Computed values

We ran GGA-PBEsol on In4SnTe4 [Pa-3] and found that its mean electron mass is 0.08 electron masses.